crystal & space group & case & theory & remark & total magnetic moment per atom [Bohr magnetons per atom] & experiment \\
\hline
NaRh3O6 & C2/m & - & r2SCAN & the magnetic order is undecided & 0.08 & - \\
V3SeI3Br4 & P1 & - & r2SCAN+U+rVV10 & - & 0.55 & - \\
Mg₄MnSe₂Te₃ & Imm2, no. 44 & - & r2SCAN & not the ground state & 0.50 & - \\
TiCr₂B₄ & Immm, no. 71 & - & r2SCAN & - & 0.00 & - \\
Zr₂CoNiIr₂Al₂ & P4̄m2, no. 115 & - & r2SCAN & - & 0.00 & - \\
La₂NiGaSe₅ & Cmc2₁, no. 36 & - & r2SCAN & - & 0.00 & - \\
θ-Ni2Si & P63/mmc & - & PBEsol & - & 0.00 & - \\
CdMnGeO₄ & Imma, no. 74 & - & r2SCAN+U+rVV10 & - & 0.00 & - \\
Cu5O2(AsO4)2 & P-1 & - & r2SCAN+U+rVV10 & - & 0.00 & - \\
MnPtFeSn & F-43m & at 4 GPa & PBEsol & - & 1.27 & - \\
B2 CoFe & - & - & HSE06 & - & 2.47 & saturation moment per atom 2.5 μB (ordered CsCl type, 298 K, atomically ordered, approximate value) \\
Pa(SO₄)₃ & P6₃/m, no. 176 & - & r2SCAN & - & 0.06 & - \\
ScPt₃B & P4/nmm, no. 129 & - & r2SCAN & - & 0.00 & - \\
Na₃MoO₄ & Pmn2₁, no. 31 & - & r2SCAN+U & the magnetic order is undecided & 0.12 & - \\
NaTlNpF₆ & P3̄1c, no. 163 & - & r2SCAN & - & 0.00 & - \\
Cs₂CoCl₄F₂ & I4/mmm, no. 139 & - & LDA+U & - & 0.36 & - \\